DFT results

When Zn₁₇Pr₂ (R-3m, rhombohedral) is calculated with r2SCAN, the E_above_hull is 0.0 meV atom⁻¹, the N(EF) is 0.20 per eV per atom, the band value of the electronic specific heat coefficient is 9.1 mJ/(mol K²) and the ρ is 7.61 g/cm³.
We ran r2SCAN on Rh₄Hf₃Sc (Pmmm, orthorhombic) and found that its E_above_hull is 43 meV atom⁻¹, its atomization energy per atom is 6.54 eV per atom, its N(EF) is 0.70 per eV per atom, its band value of the electronic specific heat coefficient is 13.20 mJ/(mol K²), its ρ is 12.02 g/cm³ and its DFT+SOC formation energy is -0.940 eV per atom.
We ran r2SCAN on ScZr2Ru2 (Cmcm) and found that its E_above_hull is 26 meV atom⁻¹, its atomization energy per atom is 6.17 eV per atom, its N(EF) is 0.41 per eV per atom, its band value of the electronic specific heat coefficient is 4.85 mJ/(mol K²) and its ρ is 7.82 g/cm³.
When CuPd₈Cr₂ (C2/m, monoclinic) is calculated with r2SCAN, the E_above_hull is 24 meV atom⁻¹, the atomization energy per atom is 4.09 eV per atom, the N(EF) is 0.95 per eV per atom, the band value of the electronic specific heat coefficient is 24.6 mJ/(mol K²) and the ρ is 10.61 g/cm³.
When Ag₃ZrMg₂ (P4/mmm, tetragonal) is calculated with r2SCAN, the E_above_hull is 39 meV atom⁻¹, the atomization energy per atom is 3.10 eV per atom, the N(EF) is 0.44 per eV per atom, the band value of the electronic specific heat coefficient is 6.24 mJ/(mol K²) and the ρ is 6.86 g/cm³.
When Ti₈CO₃ (C2/m, monoclinic) is calculated with r2SCAN, the E_above_hull is 10 meV atom⁻¹, the atomization energy per atom is 6.15 eV per atom, the N(EF) is 0.50 per eV per atom, the band value of the electronic specific heat coefficient is 14.3 mJ/(mol K²) and the ρ is 4.97 g/cm³.
When Zr10Bi7 (P-31m) is calculated with r2SCAN, the E_above_hull is 0.0 meV atom⁻¹, the atomization energy per atom is 4.75 eV per atom, the N(EF) is 0.62 per eV per atom, the band value of the electronic specific heat coefficient is 24.8 mJ/(mol K²), the ρ is 9.75 g/cm³ and the DFT+SOC formation energy is -0.426 eV per atom.
When CuZr₂Y (P4mm, tetragonal) is calculated with r2SCAN, the E_above_hull is 73 meV atom⁻¹, the atomization energy per atom is 4.90 eV per atom, the N(EF) is 0.97 per eV per atom, the band value of the electronic specific heat coefficient is 9.16 mJ/(mol K²) and the ρ is 6.22 g/cm³.
We ran r2SCAN+rVV10 on La5SiBi2 (Pnma) and found that its E_above_hull is 0.0 meV atom⁻¹, its atomization energy per atom is 4.83 eV per atom, its N(EF) is 0.64 per eV per atom, its band value of the electronic specific heat coefficient is 12.08 mJ/(mol K²), its ρ is 7.26 g/cm³ and its DFT+SOC formation energy is -0.931 eV per atom.
We ran r2SCAN on Mn₃Ti₂Ge (P6₃/mmc, hexagonal) and found that its E_above_hull is 59 meV atom⁻¹, its atomization energy per atom is 4.11 eV per atom, its N(EF) is 0.58 per eV per atom, its band value of the electronic specific heat coefficient is 8.28 mJ/(mol K²) and its ρ is 6.51 g/cm³.
We ran r2SCAN on PdRh₃Y₂Ge₄ (P-4m2, tetragonal) and found that its E_above_hull is 52 meV atom⁻¹, its atomization energy per atom is 5.29 eV per atom, its N(EF) is 0.47 per eV per atom, its band value of the electronic specific heat coefficient is 11.2 mJ/(mol K²) and its ρ is 8.30 g/cm³.
When Ti6FeZn (I4/mmm) is calculated with r2SCAN, the E_above_hull is 71 meV atom⁻¹, the atomization energy per atom is 4.33 eV per atom, the N(EF) is 1.02 per eV per atom, the band value of the electronic specific heat coefficient is 19.28 mJ/(mol K²) and the ρ is 5.36 g/cm³.
We ran r2SCAN on RuLaSbO (P4/nmm, tetragonal) and found that its E_above_hull is 21 meV atom⁻¹, its atomization energy per atom is 5.79 eV per atom, its N(EF) is 0.29 per eV per atom, its band value of the electronic specific heat coefficient is 2.72 mJ/(mol K²), its ρ is 7.76 g/cm³ and its DFT+SOC formation energy is -1.889 eV per atom.
When Ba₃Sb₂O₇ (I4/mmm, tetragonal) is calculated with r2SCAN, the E_above_hull is 119 meV atom⁻¹, the atomization energy per atom is 4.88 eV per atom, the N(EF) is 0.14 per eV per atom, the band value of the electronic specific heat coefficient is 3.8 mJ/(mol K²), the ρ is 6.46 g/cm³ and the DFT+SOC formation energy is -2.281 eV per atom.
We ran r2SCAN on Y₆As₃P₂Se (C2/m, monoclinic) and found that its E_above_hull is 9 meV atom⁻¹, its atomization energy per atom is 5.47 eV per atom, its N(EF) is 0.16 per eV per atom, its band value of the electronic specific heat coefficient is 4.6 mJ/(mol K²) and its ρ is 5.20 g/cm³.
We ran r2SCAN on HfCrAl5 (P4/mmm) and found that its E_above_hull is 124 meV atom⁻¹, its atomization energy per atom is 4.19 eV per atom, its N(EF) is 0.37 per eV per atom, its band value of the electronic specific heat coefficient is 6.16 mJ/(mol K²), its ρ is 5.09 g/cm³ and its DFT+SOC formation energy is -0.216 eV per atom.